First-principles data

We ran DFT (r2SCAN) on ZrNiAuAl (space group P63mc) and found that its conventional cell volume (8 atoms) is 131.4 Å³. When Cs2NaTa3O9 (space group P-3m1) is calculated with hybrid DFT (HSE06), the conventional cell volume is 198.8 Å³ and the number of formula units Z is 1. When TiNi3Al5 (space group Imm2) is calculated with DFT (r2SCAN), the conventional cell volume (Z = 2) is 273.4 Å³. We ran PET-OMat-S (machine-learned potential) on PtCoNi2Si2 (space group P4mm) and found that its conventional cell volume (Z = 1) is 72.95 Å³.